Computed values

r2SCAN+rVV10 gives C10H6I2 [Cc] a formation energy relative to the convex hull of 269 meV atom⁻¹, a crystal binding energy relative to isolated atoms of 5.06 eV/atom, a D_calc of 2.61 g/cm³ and a heat of formation with spin-orbit effects included of 0.164 eV/atom.
DFT-r2SCAN predicts that GaAlO2 [R-3m] has an electric field gradient V_zz at Ga of 2.06 ×10²¹ V/m², a gallium electric field gradient (EFG) asymmetry parameter of 0.00, a modulus of the gallium nuclear quadrupole coupling e²Qq/h of 8.50 MHz, a highest zero-field quadrupole resonance frequency of the Ga nuclei of 4.25 MHz and an aluminum electric field gradient (EFG) asymmetry parameter of 0.00.
DFT-HSE06 gives tetragonal Cs₂AuF₄ (cesium gold fluoride) [P4/mmm] a largest magnitude of the magnetisation integrated over one Au-centred atomic sphere of 0.57 Bohr magnetons and a largest magnitude of the magnetisation integrated over one F-centred atomic sphere of 0.10 Bohr magnetons.
DFT-r2SCAN gives orthorhombic Na₃NiH₅ (sodium nickel hydride) [Cmcm] a 3d-projected electron count per Ni site in the occupied bands of 8.9, a Ni 3d-band center vs. VBM (occupied states) of -2.19 eV, a 1s-projected electron count per H site in the occupied bands of 1.4 and a H 1s-band center vs. VBM (occupied states) of -4.32 eV.
r2SCAN+rVV10 gives trigonal intermetallic Sr₂CaBi₂ [P3̄m1] an rms displacement of Sr along c at 298 K of 0.141 Å, a Sr RMS displacement ⊥ c at 298 K of 0.126 Å, an rms displacement of Ca along c at 298 K of 0.143 Å, a Ca RMS displacement ⊥ c at 298 K of 0.148 Å, an rms displacement of Bi along c at 298 K of 0.122 Å and a Bi RMS displacement ⊥ c at 298 K of 0.120 Å.
DFT-HSE06 predicts that rhombohedral Rb₃Sc₃NpS₈ (rubidium scandium neptunium sulfide) [R3̄m] has a theoretical direct gap E_g^dir of 2.97 eV.
DFT-r2SCAN gives monoclinic intermetallic La₈RuPd₂ [C2/m] a net magnetic moment μ of 0.10 μB per atom.
rSCAN gives Bi2Sn3P6 [R3m] (remark: doubtful: it includes the strain energy of another functional's geometry) a formation enthalpy of 0.11 eV/atom.
r2SCAN+rVV10 shifted to the HSE06 gap gives monoclinic C₂₃H₁₅BrO [P2₁] a n(589 nm) at 46° from c of 1.90, a refractive index along the b axis at 589 nm of 2.13 and a RI at 589 nm (vibration direction 23° from a) of 2.39.
r2SCAN with spin–orbit coupling predicts that monoclinic CuPSe₄ [C2/c] (remark: The undoped crystal's own electrons and holes change the coefficient by 10 μV/K or more up to 10¹⁸ per cm³ at 600 K and up to 10²⁰ at 900 K, and the second set's often at heavier doping and lower temperature too. Those values, of which some even have their sign reversed, hang on the gap, and on giving electrons and holes the same relaxation time. r2SCAN usually makes a gap too narrow. HSE06 gives these bands a gap of 1.24 eV) has a Seebeck coefficient S of the undoped material at 600 K of -337 uV/K and a Seebeck coefficient S of the undoped material at 900 K of -254 uV/K.
DD-RSH-CAM gives a Hᵢ center in orthorhombic NaBaP₃O₉ [P2₁2₁2₁] a transition level ε(+1/-1) measured from the VBM of 6.21 eV and a transition level ε(+1/-1) measured down from the CBM of 4.23 eV.
DFT-PBEsol gives triclinic ordered Ta₁.₅Nb₀.₅O₃ [P1̄] a directionally averaged hole effective mass (harmonic mean) of 2.568 mₑ.
DFT-PBEsol gives monoclinic intermetallic Mo₅Ag (1 1 0) [C2/m] (7.7 Å thick) a density of states N(E) averaged over approximately E_F ± 0.2 eV of 0.864 states/eV per atom.
DFT-r2SCAN predicts that B2 PuRu has an unscreened plasma energy of the conduction electrons of 5.08 eV, an energy of the lowest plasmon mode of 12.27 eV, a plasmonic figure of merit −ε′/ε″ at 633 nm of 0.11, a solar absorptance of an opaque sample of 37 %, a visible transmittance T_vis at a film thickness of 10 nm of 21 % and a mean ε2 over 800–2500 nm (interband only, no Drude term) of 49.
rVV10 gives HfZrSe2Te2 [Pm] (remark: without LO-TO splitting) a top zone-centre optical mode of 215 cm-1.
DFT-HSE06 predicts that H vacancy in NaBaPdH3 [P63/mmc] has a transition level ε(+1/0) measured from the VBM of 1.33 eV, a donor ionization energy (+1/0) of 1.01 eV, an acceptor ionization energy (0/-1) of 1.91 eV and a transition level ε(0/-1) measured down from the CBM of 0.44 eV.
r2SCAN+rVV10 gives C24H18Cl2N4O2 [P-1] a ΔE(VB1–VB2) of 0.29 eV.
r2SCAN with HSE06 band edges gives Ge on Be's site in Ag2BeGeS4 [I-4] (remark: further charges may be stable) an E_ZPL (electron capture, initial charge +2) of 1.34 eV, a relaxation energy for electron capture in charge state +2 of 0.63 eV, an average phonon energy ⟨ħω⟩ for electron trapping at a defect of charge +2 of 31 meV, a lower bound on the electron–phonon coupling strength (Huang–Rhys S) for electron capture at defect charge +2 of 20.4, a classical energy barrier to non-radiative electron capture by the defect in charge state +2 of 0.20 eV and a peak emission energy E_em for electron capture at charge +2 (if radiative) of 0.70 eV.
DFT-r2SCAN gives tetragonal LaNiRhGaSn [P4/nmm] a CIE 1976 lightness of 78, a colour parameter a* of 2, a CIE 1976 b* coordinate of 8 and a metric chroma C*_ab of 8.
LDA+U predicts that cubic aluminium vanadate (AlVO₄) [F4̄3m] has a theoretical band gap E_g of 3.44 eV.
DFT-r2SCAN predicts that monoclinic FeU₂S₅ (iron uranium sulfide) [C2/c] has a B/G ratio of 2.17, a longitudinal sound velocity of 4.43 km/s, a transverse sound velocity of 2.37 km/s, an average speed of sound of 2.65 km/s, a θ_D of 288 K and a minimum lattice thermal conductivity κ_min of 0.68 W/m-K.
HSE06+BSE predicts that NaLa2TaO6 [P21/c] (+2.4% biaxial strain in the (100) plane) (remark: doubtful) has an E_b (lowest direct exciton) of 0.956 eV, a lowest optically allowed excitonic transition energy of 4.858 eV and a n(589 nm) with excitonic effects of 2.131.
DFT-r2SCAN predicts that rhombohedral Sr₃Lu₄O₉ (strontium lutetium oxide) [R3] has an electronic dielectric constant of 3.73, a vibrational part of the static dielectric constant of 12.4, a RI of 1.93, a refractive index anisotropy (Δn) of 0.029, a normal-incidence reflectivity from ε_∞ of 0.101 and an electronic polarizability of 27.9 Å³ per formula unit.
DFT-r2SCAN gives monoclinic intermetallic Y₂CuZn₂ [C2/m] a product of resistivity and electron mean free path along the least favourable axis of 26.6 ×10⁻¹⁶ Ω m².